Compound; Space group; System; Method; Remark; Seebeck coefficient at 300 K (doping 1e+18 per cm³) [μV/K]; Seebeck coefficient at 300 K (doping 1e+19 per cm³) [μV/K]; Seebeck coefficient at 300 K (doping 1e+20 per cm³) [μV/K]; Seebeck coefficient at 300 K (doping 1e+21 per cm³) [μV/K]
lithium beryllium silicate (Li2BeSiO4); C2221; holes; HSE06+SOC; -; 611; 414; 226; 111
Nd2BiN; P4/nmm; holes; r2SCAN+SOC; The undoped crystal's own electrons and holes change the coefficient by 10 μV/K or more up to 10²⁰ per cm³ at 300 K, up to 10²¹ at 600 K and up to 10²¹ at 900 K, and the second set's often at heavier doping and lower temperature too. Those values, of which some even have their sign reversed, hang on the overlap, and on giving electrons and holes the same relaxation time. r2SCAN can close a real gap. In the DFT code and without spin-orbit coupling, HSE06 gives these bands no gap; 10; 10; 12; 25